Calculated properties

Si: the Si(001) surface with 1 Ga and 3 H added, structure 1bc3eb
functional: PBEsol
energy difference ΔE with respect to the starting configuration: 0.48 eV